Simulation summary

At the a learned potential, quasi-harmonic to first order, at constant pressure, on a structure that the potential relaxed and DFT didn't level, MgFeB2 (Pnma) shows a C$_{p}$ at 300 K (MLIP) of 74.4 J/(mol K).
According to a learned potential, quasi-harmonic to first order, at constant pressure, on a structure that the potential relaxed and DFT didn't, TlYb$_{2}$ (#62) has a C$_{p}$ at 300 K (MLIP) of 77.4 J/(mol K).
At the a learned potential, quasi-harmonic to first order, at constant pressure, on a structure that the potential relaxed and DFT didn't level, monticellite (calcium magnesium orthosilicate) (CaMgSiO4) shows a C$_{p}$ at 300 K (MLIP) of 121.8 J/(mol K). When it is measured, the heat capacity is 29.4 cal/(mol K) (298 K).
At the a learned potential, quasi-harmonic to first order, at constant pressure, on a structure that the potential relaxed and DFT didn't level, Zn$_{12}$Mg (#139) shows a C$_{p}$ at 300 K (MLIP) of 334 J/(mol K).
According to a learned potential, quasi-harmonic to first order, at constant pressure, on a structure that the potential relaxed and DFT didn't, Cu2As (Fm-3m) has a C$_{p}$ at 300 K (MLIP) of 73.8 J/(mol K).